Calculated properties

HSE06 run on double perovskite barium indium tantalate, point defect Co_Ta finished: ε(3+/2+) − Ev = 0.16 eV, Ec − ε(3+/2+) = 5.72 eV, ε(2+/0) − Ev = 0.83 eV, Ec − ε(2+/0) = 5.05 eV, ε(0/-) − Ev = 1.03 eV, Ec − ε(0/-) = 4.85 eV
r2SCAN run on monoclinic ZrO2 [P21/c], Ga on Zr's site next to Si on Zr's site (remark: some electrons of Ga_Zr–Si_Zr(-3) may be the host's own; the host may rearrange around Ga_Zr–Si_Zr(-3); a level of Ga_Zr–Si_Zr may be missing) finished: ε(-/3-) − Ev = 4.42 eV